r2SCAN+rVV10 gives amorphous SnO2-SiO2-In2O3 (molar ratio 60.1:30.6:9.3) (remark: a learned potential made the glass) a mass per unit volume of 5.426 g/cm3, an E-modulus of 102.161 GPa, a mean cationic coordination number ⟨CN⟩ of 5.240, a mean bond distance of 1.986 angstrom and a formation energy of -2.053 eV per atom.
r2SCAN predicts that CsTa2Se4 in P-6m2 has a crystal density of 6.95 g/cm3, a decomposition energy ΔE_d (compound minus competing phases) of 7 meV/atom and a cohesive energy per atom of 4.95 eV per atom.
r2SCAN+rVV10 gives amorphous B66Al24Ba10 oxide (remark: a learned potential made the glass) a mass per unit volume of 2.743 g/cm3, an E-modulus of 49.003 GPa, a mean cationic coordination number ⟨CN⟩ of 4.000, a mean bond distance of 1.822 angstrom and a formation energy of -2.789 eV per atom.
r2SCAN predicts that ZrNbAl in Pmm2 has a crystal density of 6.22 g/cm3, a decomposition energy ΔE_d (compound minus competing phases) of 14 meV/atom, a cohesive energy per atom of 5.61 eV per atom and an electronic density of states at the Fermi level N(E_F) of 0.74 per eV per atom.
r2SCAN predicts that FeAl4 in Pmmn has a crystal density of 3.60 g/cm3, a cohesive energy per atom of 3.95 eV per atom and an electronic density of states at the Fermi level N(E_F) of 0.266 per eV per atom.
r2SCAN gives Ga2RuO5 in P2/m a crystal density of 6.33 g/cm3, a decomposition energy ΔE_d (compound minus competing phases) of 36 meV/atom, a cohesive energy per atom of 4.99 eV per atom and an electronic density of states at the Fermi level N(E_F) of 0.15 per eV per atom.
r2SCAN+D3 predicts that NaBaAsSe3 in P-3 has a crystal density of 4.48 g/cm3 and a decomposition energy ΔE_d (compound minus competing phases) of 34 meV/atom.
r2SCAN gives Ba3Si2As4 in C2/c a crystal density of 4.61 g/cm3, a decomposition energy ΔE_d (compound minus competing phases) of -13 meV/atom and a cohesive energy per atom of 3.99 eV per atom.
r2SCAN+rVV10 gives amorphous Al0.63Si0.31Ca0.06O0.67N0.64 (remark: a learned potential made the glass) a mass per unit volume of 2.985 g/cm3, an E-modulus of 174.092 GPa, a mean cationic coordination number ⟨CN⟩ of 4.255, a mean bond distance of 1.856 angstrom and a formation energy of -2.177 eV per atom.
r2SCAN gives TiNbZn in C2/m a crystal density of 6.96 g/cm3.
r2SCAN gives AgCuZnGeTe4 in I-4 a crystal density of 5.90 g/cm3, a decomposition energy ΔE_d (compound minus competing phases) of 24 meV/atom and a cohesive energy per atom of 2.86 eV per atom.
r2SCAN predicts that W48Zr38Al14 glass (remark: a learned potential made the glass) has a mass per unit volume of 11.189 g/cm3, a ⟨CN⟩ of 12.423, a mean bond distance of 2.991 angstrom and a formation energy of 0.143 eV per atom.
r2SCAN+rVV10 predicts that Sc2InSe in P63/mmc has a crystal density of 5.29 g/cm3, a decomposition energy ΔE_d (compound minus competing phases) of 68 meV/atom, a cohesive energy per atom of 4.60 eV per atom and an electronic density of states at the Fermi level N(E_F) of 0.60 per eV per atom.
r2SCAN gives Ti2PdSn in I4/mmm a crystal density of 7.72 g/cm3.
r2SCAN gives Fe73B27 glass (remark: a learned potential made the glass) a volumetric mass density of 7.22 g/cm3.
r2SCAN gives Nb7Rh6 in R-3m a crystal density of 10.03 g/cm3, a mean nearest-neighbour distance of 2.627 angstrom, a lattice parameter a of 5.235 angstrom, a c lattice constant of 26.53 angstrom and a mean first-shell distance ⟨R⟩ for the Nb site of 2.955 angstrom.
r2SCAN+rVV10 predicts that CoHf3Ti3TaO16 in P1 has a crystal density of 7.79 g/cm3, a decomposition energy ΔE_d (compound minus competing phases) of 48 meV/atom and a cohesive energy per atom of 7.17 eV per atom.
r2SCAN predicts that Y3ThCu8 in Pmm2 has a crystal density of 7.76 g/cm3, a decomposition energy ΔE_d (compound minus competing phases) of 3 meV/atom, a cohesive energy per atom of 4.35 eV per atom and an electronic density of states at the Fermi level N(E_F) of 0.65 per eV per atom.
r2SCAN predicts that RuCuGa2 in Fm-3m has a crystal density of 9.45 g/cm3, a decomposition energy ΔE_d (compound minus competing phases) of 196 meV/atom, a cohesive energy per atom of 4.10 eV per atom and an electronic density of states at the Fermi level N(E_F) of 0.44 per eV per atom.
r2SCAN predicts that Rb2HAsO4·2H2O in P21/c has a crystal density of 3.14 g/cm3.
r2SCAN+rVV10 predicts that Sr3CaBi12 in Im-3m has a crystal density of 9.32 g/cm3, a decomposition energy ΔE_d (compound minus competing phases) of 40 meV/atom, a cohesive energy per atom of 2.90 eV per atom and an electronic density of states at the Fermi level N(E_F) of 0.45 per eV per atom.
r2SCAN+rVV10 predicts that amorphous As47Te31Se22 (remark: a learned potential made the glass) has a mass per unit volume of 5.040 g/cm3, an E-modulus of 18.918 GPa, a ⟨CN⟩ of 2.487, a mean bond distance of 2.553 angstrom and a formation energy of 0.062 eV per atom.
r2SCAN gives Co68P19W13 glass (remark: a learned potential made the glass) a mass per unit volume of 10.122 g/cm3, a ⟨CN⟩ of 11.953, a mean bond distance of 2.519 angstrom and a formation energy of -0.034 eV per atom.
r2SCAN predicts that amorphous Co70B24Fe6 (remark: a learned potential made the glass) has a volumetric mass density of 8.17 g/cm3.